Formula, Space group, Functional, Cell volume (8 atoms) [Å³], Volume per atom [Å³]
InBPSb, P21/m, DFT-HSE06, 168.8, 21.11